DFT results

## trigonal ordered Ge0.25Si0.75C (P3m1, No. 156)
PET-OMat-S (machine-learned potential) results
unit cell volume (8 atoms): 87.18 Å³

## cubic Ti3AlB (Pm-3m, No. 221)
TPSS results
unit cell volume (5 atoms): 76.78 Å³

## cubic Y3SiC (Pm-3m, No. 221)
r2SCAN meta-GGA results
unit cell volume: 110.4 Å³
number of atoms in the cell: 5
volume per atom: 22.08 Å³

## cubic Sr2AlAsO6 (Fm-3m, No. 225)
DFT (PBEsol) results
unit cell volume: 427.9 Å³
number of atoms in the cell: 40

## rhombohedral AgNS3 (R3c, No. 161)
SevenNet-l3i5 (machine-learned potential) results
unit cell volume (hexagonal axes, 30 atoms): 577.7 Å³

## monoclinic ordered Ba0.5Ca0.5Bi (P21/m, No. 11)
r2SCAN+rVV10 results
unit cell volume (8 atoms): 309.4 Å³
volume per atom: 38.67 Å³

## CrSi (P213)
PET-OMat-S (machine-learned potential) results
unit cell volume (8 atoms): 96.60 Å³

## rhombohedral Ga4Al3NAs6 (R3m, No. 160)
GFN1-xTB (tight binding) results
unit cell volume (hexagonal axes, 42 atoms): 899.9 Å³

## tetragonal VPtGa2 (P4/mmm, No. 123)
PET-OMat-S (machine-learned potential) results
unit cell volume (4 atoms): 59.09 Å³

## cubic Mg3Y2As4 (P-43m, No. 215)
MACE-MPA-0 (machine-learned potential) results
unit cell volume (9 atoms): 265.4 Å³

## β-Zn3(PO4)2
r2SCANh results
unit cell volume (Z = 4): 583.4 Å³

## orthorhombic Y6Co2Sn (Immm, No. 71)
DFT (PBE) results
unit cell volume (36 atoms): 911.5 Å³

## cubic Co7Au (Fm-3m, No. 225)
BEEF-vdW results
unit cell volume (32 atoms): 385.0 Å³

## monoclinic Pr14C14Cl9 (Pc, No. 7)
r2SCAN meta-GGA results
unit cell volume: 1533 Å³
number of atoms in the cell: 74

## P-AuBr
vdW-DF-cx results
unit cell volume: 216.7 Å³
number of atoms in the cell: 8
volume per atom: 27.09 Å³

## orthorhombic Th3Cd2C (Cmmm, No. 65)
r2SCAN meta-GGA results
unit cell volume: 306.5 Å³
number of formula units Z: 2

## monoclinic NiNb (P21/m, No. 11)
vdW-DF-cx results
unit cell volume (Z = 2): 55.72 Å³

## rhombohedral ordered Ga0.8Al0.2P0.8As0.2 (R3m, No. 160)
DFT (PBEsol) results
unit cell volume (hexagonal axes): 619.7 Å³
number of atoms in the cell: 30

## orthorhombic Pb3CdS4 (Amm2, No. 38)
rev-vdW-DF2 results
unit cell volume: 399.3 Å³
number of formula units Z: 2

## triclinic Ba3BiO5 (P-1, No. 2)
r2SCAN+rVV10 results
unit cell volume: 344.0 Å³
number of formula units Z: 2

## monoclinic CdIn2Te2Se2 (C2, No. 5)
DFT (PBEsol) results
unit cell volume (14 atoms): 440.4 Å³

## SrRhSn (P4/nmm)
r2SCAN+SOC results
unit cell volume: 155.0 Å³
number of atoms in the cell: 6

## tetragonal Ru2AuAl3 (P4/mmm, No. 123)
WC results
unit cell volume (6 atoms): 84.45 Å³
volume per atom: 14.08 Å³

## S (Cmme)
rVV10 results
remark: doubtful: it relaxed to a cell whose proportions differ from the given one's by over 8%
unit cell volume (8 atoms): 195.0 Å³